DFT results

crystal & symmetry & theory & maximum local spin moment [μB] \\
\hline
CsNiC2N2Br & I4/mmm & LAK & 1.645 \\